Calculated properties

SiO<sub>2</sub> glass, Mg-for-Si substitution (MgSi), averaged over sites, E<sub>F</sub> = E<sub>VBM</sub>, μ_Mg from hcp Mg and μ_Si from elemental Si / DFT (r2SCAN) (remark: the same calculation in HSE06 failed its lab check; a learned potential made the glass) / E<sub>f</sub> (q = 0) 5.94 eV / E<sub>f</sub> (q = -1) 7.82 eV / E<sub>f</sub> (q = -2) 10.86 eV
MgRh<sub>5</sub>In<sub>4</sub> (P4/mmm, #123) / DFT (r2SCAN) / worst-axis ρ<sub>0λ</sub> 28.7 ×10⁻¹⁶ Ω m²
Sr<sub>2</sub>MgSnO<sub>5</sub> (Cmc2<sub>1</sub>, #36) / DFT (r2SCAN) (remark: signs depend on the cell's orientation) / piezoelectric constant d15 4.1 pC/N / piezoelectric constant d24 1.8 pC/N / piezoelectric constant d31 -0.5 pC/N / piezoelectric constant d32 -5.1 pC/N / piezoelectric constant d33 22.8 pC/N
AgPS<sub>2</sub> (R-3, #148), T = 300 K / DFT (r2SCAN) / upper cut-off frequency enclosing 50% of the integrated spectral thermal conductivity κ(ω) 23 cm-1 / upper cut-off frequency enclosing 90% of the integrated spectral thermal conductivity κ(ω) 35 cm-1
RbScTe<sub>2</sub> (P6<sub>3</sub>/mmc, #194) / GAM / effective mass of electrons 0.72 m0
Sc<sub>4</sub>PS<sub>3</sub> (Pm-3m, #221) / DFT (r2SCAN) / nearest-neighbour bond length d(Sc–P) 2.62 Å / nearest-neighbour bond length d(Sc–S) 2.62 Å
NiCoRhO<sub>4</sub> (P4<sub>1</sub>22, #91) / hybrid DFT (HSE06) / max. abs. magnetic moment per Co atom (within atomic spheres) 2.53 μB / max. abs. magnetic moment per Ni atom (within atomic spheres) 1.63 μB / max. abs. magnetic moment per Rh atom (within atomic spheres) 0.54 μB
Rh<sub>2</sub>Zn<sub>2</sub>B (Cmcm, #63) / hybrid DFT (HSE06) / calculated VBM–CBM gap 0.00 eV
Hf<sub>2</sub>Sn<sub>2</sub>PtS<sub>10</sub> (P-3m1, #164) / rVV10 (remark: without LO-TO splitting) / ω<sub>max</sub>(Γ) 343 cm-1
NiIn<sub>2</sub> (Fm-3m, #225) / DFT (r2SCAN) / mean atoms-in-molecules (AIM) basin volume for Ni 16.2 Å^3 / mean atoms-in-molecules (AIM) basin volume for In 21.2 Å^3
BiMnSnO<sub>6</sub> (Pc, #7) / r2SCAN+U (remark: has imaginary modes) / most imaginary phonon frequency -72 cm-1
La<sub>3</sub>NiAlS<sub>7</sub> (P6<sub>3</sub>, #173), T = 600 K / DFT (r2SCAN) / lattice contribution to the thermal conductivity along a within one grain of size 100 nm 0.75 W/(m·K) / grain-interior phonon thermal conductivity parallel to b at 100 nm grain size 0.75 W/(m·K) / c-axis κ<sub>ph</sub> within one 100 nm crystallite 1.0 W/(m·K)
AgGeTeSe (P4mm, #99) / r2SCAN+rVV10 / absorptive part of the interband relative permittivity at 0.5 eV 16 / absorptive part of the interband relative permittivity at 0.75 eV 24 / absorptive part of the interband relative permittivity at 1 eV 14 / absorptive part of the interband relative permittivity at 1.25 eV 8.4 / absorptive part of the interband relative permittivity at 1.5 eV 4.4 / absorptive part of the interband relative permittivity at 2 eV 6.3
Au<sub>2</sub>GaSb<sub>2</sub> (Cmc2<sub>1</sub>, #36) / v2-sregTM / density of states N(E) averaged over approximately E<sub>F</sub> ± 0.2 eV 0.412 states/eV per atom
CaCu5-type NdIr<sub>5</sub> / DFT (r2SCAN) / ħω_p 5.41 eV / rms electron group velocity at E<sub>F</sub> 4.06 ×10⁵ m/s / figure of merit ρ<sub>0λ</sub> 7.52 ×10⁻¹⁶ Ω m² / minimum unscreened plasma frequency 4.85 eV / maximum Drude plasma frequency 6.38 eV / best-axis ρλ 5.61 ×10⁻¹⁶ Ω m²
I4/mmm TiH2(101) on R-3m Ba2PCl(0001) / r2SCAN+rVV10 / minimum distance across the interface d<sub>min</sub> 2.49 Å / interfacial dipole 0.372 eV